Computed values

compound	space group	method	result
monoclinic WMoO6	P2_1	PET-OMAD-S (machine-learned potential)	conventional cell volume (16 atoms) 219.1 Å³
rhombohedral NaVN2	R-3m	r2SCAN+rVV10	volume of the unit cell (hexagonal axes) 121.0 Å³; number of formula units Z 3; volume per atom 10.08 Å³
tetragonal Cs2AgCl	P4/mmm	DFT-PBEsol	volume of the conventional unit cell 147.2 Å³; number of atoms in the cell 4; volume per atom 36.81 Å³
trigonal Sc2MnGeTe5	P3m1	rev-vdW-DF2	volume of the unit cell 249.2 Å³; number of formula units Z 1
rhombohedral Mn2Co2Ni2SnGe	R-3m	DFT (r2SCAN)	cell volume (hexagonal axes, 24 atoms) 305.5 Å³
orthorhombic La2PAs	Imma	PET-OMat-S (machine-learned potential)	unit cell volume 918.3 Å³; number of formula units Z 8
triclinic Sc2MoO5	P-1	DFT (r2SCAN)	unit-cell volume (16 atoms) 185.8 Å³; volume per atom 11.61 Å³
monoclinic Sr2Pd6ZnSi	C2/m	DFT (r2SCAN)	volume of the unit cell 405.6 Å³; number of formula units Z 2
orthorhombic Sc2ZnN	Cmcm	DFT-PBEsol	volume of the unit cell (Z = 4) 235.1 Å³; volume per atom 14.70 Å³
alpha-Ti	P63/mmc	DFT (LDA)	conventional cell volume (2 atoms) 32.40 Å³
monoclinic Ni15VSi8O32	Cm	r2SCAN+U	conventional cell volume (112 atoms) 1142 Å³
monoclinic ScTi4N4	P2/c	DFT (r2SCAN)	volume of the unit cell 392.8 Å³; number of formula units Z 4
rhombohedral Cd3HgS3Se	R3m	DFT (r2SCAN)	cell volume V (hexagonal axes) 633.1 Å³; number of formula units Z 3; volume per atom 26.38 Å³
orthorhombic ZrSnS4	Pmc2_1	rVV10	cell volume V (Z = 2) 284.6 Å³
diamond cubic Si	Fd-3m	SevenNet-l3i5 (machine-learned potential)	unit cell volume (8 atoms) 163.4 Å³; volume per atom 20.42 Å³
trigonal Sn3Be3Se4Te2	P3m1	r2SCANh	cell volume V (12 atoms) 350.6 Å³